First-principles data

We ran HSE on Ag₂GaSn [P4/mmm] and found that its calculated band gap is 0.00 eV.
We ran TASK on Cs₂HfO₃ [Cmcm] and found that its calculated band gap is 5.80 eV.
We ran HSE on Au2SeBr3 [P-1] and found that its calculated band gap is 0.77 eV.
We ran HSE on the (100) facet of SrAg₂Bi₂ [P4/nmm] (t_film = 7.1 Å) and found that its calculated band gap is 0.00 eV.